r2SCAN+rVV10 run on amorphous Ge38Sb19S43 (remark: a learned potential made the glass; this method failed its lab check; its conductivities tend to be low) finished: thermal conductivity (Allen-Feldman, 300 K) = 0.208 W/(m K), heat diffusivity at room temperature = 0.138 mm²/s
MGGAC run on trigonal ruthenium sesquisilicide (space group P-3m1, No. 164) finished: theoretical band gap Eg = 0.00 eV; vs experiment: Ru2Si3 (orthorhombic, Pbcn): band gap 1.08 eV (single crystal, from intrinsic-region resistivity, electrical resistivity)
r2SCAN+rVV10 shifted to the HSE06 gap run on monoclinic C10S2Cl6 (space group Pc, No. 7) finished: b-axis refractive index at 589 nm = 1.87, refractive index at 589 nm at 23° to the c axis = 2.41, n (λ = 589 nm, E at 54° to a) = 2.55
DFT (r2SCAN) run on InGa3Al4As8 (space group C2), at 3 GPa finished: average electron effective mass = 0.18 m₀